{"compound": "KNa₂Au₃SbP", "space_group": "R3m", "system": "(0001) biaxial strain, ε = -0.8%", "method": "r²SCAN", "lattice strain Δd/d_0 of the (0001) planes [%]": 0.675}
{"compound": "CaZn₃SeTe₃", "space_group": "R3m", "system": "(0001) biaxial strain, ε = +1.6%", "method": "r²SCAN", "lattice strain Δd/d_0 of the (0001) planes [%]": -1.069}